monoclinic BaCaCl4 (P2/c, monoclinic)
functional: r²SCAN+U, scaled to measurement
E_em(Mn²⁺) from r²SCAN+U: 2.11 eV

cubic perovskite CsCaCl3 (Pm-3m, cubic)
functional: r²SCAN+U, scaled to measurement
E_em(Mn²⁺) from r²SCAN+U: 2.21 eV

MgNb2O6 (Pbcn)
functional: r²SCAN+U, scaled to measurement
E_em(Mn²⁺) from r²SCAN+U: 1.73 eV

CaMg2N2 (P-3m1)
functional: r²SCAN+U, scaled to measurement
remark: relaxed in a mixed state, so perhaps too high
E_em(Mn²⁺) from r²SCAN+U: 1.97 eV

tetragonal Ca2ThMoO4(PO4)2 (I41/amd, tetragonal)
functional: r²SCAN+U, scaled to measurement
E_em(Mn²⁺) from r²SCAN+U: 2.26 eV